Within r²SCAN, LiBi3O4Br2 in Amm2 is found to have a magnitude of e²qQ/h at the O site of 3.57 MHz and a frequency of the uppermost O NQR line of 1.07 MHz. Within r2SCAN+rVV10, a film of P6_3/mmc Mo2GaC(10-10) on F-43m ZrCoBi(110) is found to have a d_min (film–substrate) of 2.34 Å and an interface dipole barrier of 0.445 eV.